Computed values

formula	space group	functional	splitting of the top two valence bands [eV]
Li<sub>10</sub>B<sub>14</sub>O<sub>25</sub>Br<sub>2</sub>	F23, cubic	r²SCAN	0.00
Ba3Lu2O5F2	I4/mmm	r²SCAN	0.00
LiYNiGe	F-43m, cubic	r²SCAN	0.29
NH<sub>4</sub>SnBr<sub>3</sub>	R3, rhombohedral	r2SCAN+rVV10	2.00
CdScInCl<sub>6</sub>	P312, trigonal	r2SCAN+rVV10	1.57
Cs<sub>3</sub>Sc<sub>2</sub>As<sub>3</sub>	P2<sub>1</sub>/m, monoclinic	r2SCAN+rVV10	0.33
CsEr<sub>2</sub>Cu<sub>3</sub>Se<sub>5</sub>	Cmcm, orthorhombic	r²SCAN	0.00
LiCoPdO4	Imma	r2SCAN+U	0.00